DFT-LDA predicts that SnPbSSe (space group Cm, no. 8) has a cell volume V of 401.9 Å³ and a number of formula units Z of 4.

MACE-MPA-0 (machine-learned potential) gives Ba2As (space group I4/mmm) a volume of the conventional unit cell (Z = 4) of 466.1 Å³.

DFT (r2SCAN) gives Y2Ru2Al (space group P4/mbm, no. 127) a cell volume V of 198.6 Å³, a number of atoms in the cell of 10 and a volume per atom of 19.86 Å³.

PBE+D2 gives aluminium nitride (space group P6_3/mmc, no. 194) a unit cell volume of 58.01 Å³ and a number of formula units Z of 2.

PBE+D3(BJ) gives CsCl-type LiPb a unit cell volume of 42.33 Å³ and a number of atoms in the cell of 2.

r2SCAN+rVV10 predicts that RbAuBr3Cl (space group P21) has a conventional cell volume of 373.9 Å³ and a number of formula units Z of 2.

DFT-LDA predicts that cubic perovskite lead(II) zirconate has a unit cell volume (Z = 1) of 69.32 Å³.

r2SCAN+U gives V4HO4(PO4) (space group P4/n) a volume of the conventional unit cell of 330.7 Å³ and a number of formula units Z of 2.